DFT results

formula & symmetry & case & functional & result \\
\hline
Sc$_{3}$InBN$_{5}$ & Imm2 & - & DFT (PBEsol) & lowest zone-center optical phonon frequency (negative if imaginary) -698.0 cm-1 \\
rock-salt cadmium selenide & - & +1% biaxial strain in the (001) plane & HSE06 hybrid DFT & lowest zone-center optical phonon frequency (negative if imaginary) 63.78 cm-1 \\
HgZn$_{3}$S$_{2}$Se$_{2}$ & Amm2 & - & DFT (PBEsol) & lowest zone-center optical phonon frequency (negative if imaginary) 24.31 cm-1; κ$_{l}$,avg (300 K) 3.161 W/m-K; average κ$_{L}$ at 300 K (isotopically pure) 3.249 W/m-K \\
Cd5S4Se & R3m & at 4 GPa & HSE06 hybrid DFT & lowest zone-center optical phonon frequency (negative if imaginary) 24.13 cm-1 \\
CaCdHgF$_{6}$ & Imm2 & - & SevenNet-l3i5 (machine-learned potential) & lowest zone-center optical phonon frequency (negative if imaginary) 76.77 cm-1 \\
SrPdF$_{6}$ & R-3 & - & r2SCAN meta-GGA & lowest zone-center optical phonon frequency (negative if imaginary) 99.26 cm-1; average high-frequency dielectric constant 2.526; orientationally averaged refractive index in the long-wavelength limit 1.589; birefringence Δn (n$_{e}$ − n$_{o}$) 0.024 \\
SrBiS$_{2}$Cl & C2/m & on the lattice of CaBiS2Cl & r2SCAN meta-GGA & lowest zone-center optical phonon frequency (negative if imaginary) 27.05 cm-1; average high-frequency dielectric constant 5.434; orientationally averaged refractive index in the long-wavelength limit 2.331 \\
antiperovskite Sc$_{3}$InN & - & -2% uniaxial strain along [111] & DFT (PBEsol) & lowest zone-center optical phonon frequency (negative if imaginary) 152.6 cm-1 \\
BeZn$_{3}$Te$_{4}$ & R3m & +2.25% shear strain between [1-100] and [0001] & DFT (PBEsol) & lowest zone-center optical phonon frequency (negative if imaginary) 35.15 cm-1; average high-frequency dielectric constant 8.615; orientationally averaged refractive index in the long-wavelength limit 2.935 \\
SrCuGe & P6$_{3}$/mmc & +0.8% biaxial strain in the (11-20) plane & r2SCAN meta-GGA & lowest zone-center optical phonon frequency (negative if imaginary) 66.84 cm-1 \\
Cd$_{9}$Li & P4/mmm & on the lattice of Ag9Li & r2SCAN meta-GGA & lowest zone-center optical phonon frequency (negative if imaginary) 20.01 cm-1 \\
Li$_{2}$GaScO$_{4}$ & P2/m & - & r2SCAN+D3(BJ) & lowest zone-center optical phonon frequency (negative if imaginary) 128.6 cm-1; average high-frequency dielectric constant 3.721; orientationally averaged refractive index in the long-wavelength limit 1.929 \\
NaCaLuF$_{6}$ & P3 & - & r2SCAN meta-GGA & lowest zone-center optical phonon frequency (negative if imaginary) 74.04 cm-1; average high-frequency dielectric constant 2.313; orientationally averaged refractive index in the long-wavelength limit 1.521; birefringence Δn (n$_{e}$ − n$_{o}$) 0.027 \\
TiNbVBi & I4/mmm & -1% biaxial strain in the (100) plane & PET-OMAD-S (machine-learned potential) & lowest zone-center optical phonon frequency (negative if imaginary) 58.25 cm-1 \\
ThNBr & P4/nmm & - & r2SCAN meta-GGA & lowest zone-center optical phonon frequency (negative if imaginary) 69.66 cm-1 \\
GaAlB3N5 & R3m & at 20 GPa & DFT (PBEsol) & lowest zone-center optical phonon frequency (negative if imaginary) 112.5 cm-1; κ$_{l}$,avg (300 K) 100.2 W/m-K; phonon thermal conductivity κ$_{ph}$ in the plane normal to c at 300 K 135.9 W/m-K; average κ$_{L}$ at 300 K (isotopically pure) 109.8 W/m-K \\